Simulation summary

Crystal; Symmetry; Case; Theory; Remark; Result
Ba3GaO; Pnma; -; r2SCAN+rVV10; -; "mean Bader basin volume (Ba) 30.1 Å³; mean Bader basin volume (Ga) 48.7 Å³; mean Bader basin volume (O) 16.3 Å³"
α-Zn2V2O7; -; substitutional Cl on the O site (Cl_O), Wyckoff position 8f (0.22, 0.42, 0.11), at the chemical potential limit most favorable to the defect; r2SCAN with HSE06 band edges; -; "formation energy with Fermi level at valence band top (charge +1) -1.50 eV; formation energy with Fermi level at valence band top (charge 0) 0.85 eV"
Sc2InN3(100); P4/nmm; 4.8-Å-thick slab; HSE06; doubtful: the run may have ended in a false, metastable or unconverged electronic or spin state; computed band gap 0.00 eV
ScZr2Sb; Cmcm; -; r2SCAN; -; "shear modulus 42 GPa; Young's modulus 109 GPa"
Na2CePrSe4; P2/m; -; r2SCAN+rVV10; -; volume 27.4 Å³/atom
HfO2; Pca21; Si-Si pair (Si_Hf–Si_Hf); HSE06; the host may rearrange around Si_Hf–Si_Hf(+2); net spin moment (charge +2) 2 μB
Tl4HfTe4; R-3; -; r2SCAN+rVV10; -; "elastic constant (C11) 42.7 GPa; elastic constant (C12) 18.0 GPa; elastic constant (C13) 23.2 GPa; elastic constant (C33) 34.1 GPa; elastic constant (C44) 15.5 GPa; elastic constant (C14) 4.1 GPa"
K2LiAlP2; Ibam; Al vacancy, in the growth that favours it most; r2SCAN with HSE06 band edges; further charges may be stable; "formation energy with Fermi level at valence band top (charge +2) 1.33 eV; formation energy with Fermi level at valence band top (charge +1) 2.22 eV; formation energy with Fermi level at valence band top (charge -1) 4.10 eV; formation energy with Fermi level at valence band top (charge -2) 4.83 eV; formation energy with Fermi level at valence band top (charge -3) 6.53 eV"